In3BP3As (Amm2) was studied in r2SCANh, where its calculated direct band gap equals 0.821 eV.
cubic Hf3N4 (I-43d) (+3% uniaxial strain along [110]) was studied in HISS, where its calculated direct band gap equals 2.428 eV, its strain energy equals 7.436 meV atom⁻¹ and its σ_uniaxial (tensile > 0) equals 6.303 GPa. In experiments on unstrained Hf3N4 (cubic Th3P4 type, I-43d), the band gap is 1.8 eV (nearly direct; spectroscopy combined with theory, soft X-ray spectroscopy).
SbI3 (#162) (with the lattice vectors of RuI3) was studied in LDA, where its calculated direct band gap equals 0.821 eV. As measured, unstrained SbI3 (R-3) has a band gap of 2.2 eV.
Within GLLB-SC, SiSn (#82) (-1.6% biaxial strain parallel to (001)) is found to have a calculated direct band gap of 1.192 eV.
AlBN2 (P-4m2) (+2% biaxial strain in the (001) plane) was studied in DD-r2SCANH, where its calculated direct band gap equals 5.082 eV.
Within HSEsol, Ge5SSe3Te (#160) (-1% biaxial strain parallel to (0001)) is found to have a calculated direct band gap of 0.623 eV.
K2GaF5 (P4/mmm) was studied in HSE, where its calculated direct band gap equals 7.952 eV.
Within B3LYP, Cd6S2Te3Se (Cm) is found to have a calculated direct band gap of 1.253 eV.